Computed values

The 99Ru Mössbauer spectrum of Ga5RuCa (space group P4/mmm, tetragonal) was studied in r2SCAN, where its isomer shift against Ru metal (Ru) equals -0.32 mm/s.